DFT results

As3 Ca2 Cu4 Pd1 (P-4m2, #115) / r²SCAN / plasma frequency: 3.40 eV / rms Fermi velocity: 5.76 ×10⁵ m/s / resistivity times mean free path: 27.7 ×10⁻¹⁶ Ω m² / lowest plasma frequency: 1.66 eV / highest plasma frequency: 3.99 eV / resistivity times mean free path along best axis: 21.4 ×10⁻¹⁶ Ω m²
B3 W3 Zr2 (P2<sub>1</sub>/m, #11) / r²SCAN / density: 12.13 g/cm³ / energy above competing phases: 59 meV/atom / cohesive energy: 7.30 eV/atom